Calculations on YNi2Zn4 (space group #136) with r²SCAN yield a CIELAB lightness of 81, a CIELAB a* of 4, a CIELAB b* of 3 and a metric chroma C*ab of 5.
With r²SCAN, we obtain for HfNiRhGa (space group #216) a CIELAB lightness of 69, a CIELAB a* of 4, a CIELAB b* of -7 and a metric chroma C*ab of 8.